Calculated properties

crystal; space group; functional; highest phonon frequency at Γ with the non-analytical term correction [cm⁻¹]
CrScO3; Pnma, no. 62; r2SCAN+U, with HSE06's ε∞; 797